Computed values

SnSi$_3$O$_8$ (C2) by DFT (PBE) => conventional cell volume 371.1 Å³, number of atoms in the cell 24
TaWCN (P31m) by PET-OMAD-S (machine-learned potential) => unit cell volume 126.3 Å³, number of formula units Z 3, volume per atom 10.52 Å³
Fr$_3$ScF$_6$ (Fm$\bar{3}$m) by DFT (r2SCAN) => unit cell volume 937.6 Å³, number of atoms in the cell 40, volume per atom 23.44 Å³
diamond cubic Si (Fd-3m) by spline MEAM (force field) => cell volume V (8 atoms) 160.2 Å³, volume per atom 20.03 Å³
LiIrF$_6$ (R$\bar{3}$) by PET-OMat-S (machine-learned potential) => unit cell volume (hexagonal axes) 333.0 Å³, number of atoms in the cell 24
Cu$_2$In$_2$SeS$_3$ (C2) by DFT (r2SCAN) => unit cell volume (16 atoms) 352.0 Å³
AuAgIn (F$\bar{4}$3m) by PET-OMat-S (machine-learned potential) => volume of the unit cell 277.2 Å³, number of formula units Z 4
Zn2Hg2SeTe2S (P1) by SevenNet-l3i5+D3(BJ) (machine-learned potential) => conventional cell volume 440.7 Å³, number of formula units Z 2, volume per atom 27.54 Å³
CsAg (Fm-3m) by DFT (r2SCAN) => conventional cell volume (Z = 4) 438.8 Å³
Sr$_2$PBr (I4$_1$/amd) by optB88-vdW => unit cell volume 504.0 Å³, number of atoms in the cell 16, volume per atom 31.50 Å³
BaSr$_3$Ge$_2$Se$_8$ (Pm) by DFT-LDA => cell volume V 380.2 Å³, number of formula units Z 1
YZr$_2$N$_3$ (P$\bar{3}$m1) by hybrid DFT (HSE06) => unit-cell volume (Z = 1) 75.53 Å³
IrBiTe (Pca21) by DFT (r2SCAN) => unit cell volume 283.3 Å³, number of formula units Z 4, volume per atom 23.61 Å³
Ti2Nb4N3Cl5F (Cm) by r2SCAN+D4 => unit cell volume 489.0 Å³, number of atoms in the cell 30
Rb$_7$Li$_5$Cd$_3$Mn$_2$Fe$_2$Se$_{14}$ (C2) by r2SCAN+rVV10 => cell volume V (66 atoms) 1742 Å³, volume per atom 26.40 Å³
InGaAs$_2$ (C2) by DFT (PBE) => unit cell volume 638.2 Å³, number of formula units Z 6
NaAg$_3$Cl$_3$Br (P4/mmm) by r2SCAN-L => unit cell volume 178.6 Å³, number of atoms in the cell 8
SrAu$_4$Ge$_2$ (C2/m) by DFT (r2SCAN) => cell volume 301.4 Å³, number of atoms in the cell 14
Lu$_2$WO$_6$ (P2/c) by r2SCANh => cell volume 427.3 Å³, number of atoms in the cell 36, volume per atom 11.87 Å³
zinc-blende aluminium phosphide by DFT (r2SCAN) => conventional cell volume (Z = 4) 164.4 Å³, volume per atom 20.55 Å³
Be$_2$Sn$_2$PAs$_3$ (C2) by MACE-MPA-0 (machine-learned potential) => volume of the unit cell 351.0 Å³, number of atoms in the cell 16, volume per atom 21.94 Å³
WInOBr$_4$ (C2/m) by rev-vdW-DF2 => cell volume 361.5 Å³, number of atoms in the cell 14, volume per atom 25.82 Å³
LiGaGeSeS$_3$ (P1) by PET-OMat-S+D3(BJ) (machine-learned potential) => unit cell volume (7 atoms) 153.4 Å³
LaAgTiO$_4$ (P4/nmm) by r2SCAN+U => conventional cell volume (Z = 2) 187.6 Å³, volume per atom 13.40 Å³